crystal, space group, system, functional, result
monoclinic RbTlPuSe₃, P2₁/m, -, r²SCAN+rVV10, energy above the convex hull 31 meV per atom; atomisation energy per atom 3.81 eV atom⁻¹; calculated density 6.74 g cm⁻³; formation enthalpy with spin-orbit coupling -1.305 eV atom⁻¹
Ca3Ga2Si3O12, Ia-3d, "neutral O vacancy, O-rich", DFT-r2SCAN, formation energy before relaxation 6.42 eV; change in net magnetisation 0.0 μB
hexagonal Zr₃Pt₂AuZn₃, P-62m, -, DFT-r2SCAN, resistivity–mean free path product along the worst axis 33.1 ×10⁻¹⁶ Ω m²
tetragonal BaTa₂O₆, P4/mmm, same cell size and shape as SrTa₂O₆, SOGGA, min. optical phonon freq. at Γ (imag. as negative) 72.59 cm⁻¹